DFT results

Compound  Symmetry  Theory  Remark  Result
Cr2OSeI2  Pmm2  LDA  -  conventional cell volume 134.9 Å³; number of atoms in the cell 6; volume per atom 22.49 Å³
GaSeF  C2/m  SevenNet-l3i5+D3(BJ) (machine-learned potential)  -  unit cell volume 218.5 Å³; number of formula units Z 4; volume per atom 18.21 Å³
gold monosulfide (AuS)  C2/m  PBEsol+D3(BJ)  doubtful: it relaxed to a cell whose proportions differ from the given one's by over 8%  unit cell volume 151.5 Å³; number of formula units Z 4; volume per atom 18.94 Å³
Co$_{3}$FeN$_{4}$  I$\bar{4}$2m  r²SCAN  -  volume of the conventional unit cell (Z = 2) 152.3 Å³; volume per atom 9.520 Å³
CuLaOTe  P4/nmm  MACE-MPA-0 (machine-learned potential)  -  volume of the unit cell (8 atoms) 163.8 Å³
TiTaMo$_{3}$S$_{10}$  Cm  r²SCAN  -  volume of the conventional unit cell (30 atoms) 578.1 Å³; volume per atom 19.27 Å³
AlBr2I  C2/m  MACE-MPA-0+D3(BJ) (machine-learned potential)  -  conventional cell volume 475.8 Å³; number of formula units Z 4; volume per atom 29.73 Å³
Ba2HfSe4  I4/mmm  r²SCAN  -  unit-cell volume 436.0 Å³; number of formula units Z 2
Er$_{5}$Pt$_{2}$Tl$_{4}$  Pbam  r²SCAN  -  unit-cell volume 528.0 Å³; number of atoms in the cell 22; volume per atom 24.00 Å³
CdSnS  P2$_{1}$/m  r2SCAN+rVV10  -  unit-cell volume (6 atoms) 149.3 Å³
SiGeO$_{4}$  I$\bar{4}$  PBEsol  -  cell volume 184.7 Å³; number of formula units Z 2
Ca2Pd2Pt2As3  I-4m2  r²SCAN  -  volume of the conventional unit cell 355.1 Å³; number of atoms in the cell 18
SrAuBi  F$\bar{4}$3m  BLYP  -  unit-cell volume (12 atoms) 400.3 Å³
Tl2InBr4Cl  I4mm  r²SCAN  -  cell volume V 581.3 Å³; number of atoms in the cell 16
KNaAmF$_{6}$  P$\bar{1}$  r²SCAN  -  volume of the conventional unit cell (Z = 2) 254.9 Å³
KBaHgSb  F-43m  LDA  -  volume of the unit cell (16 atoms) 519.9 Å³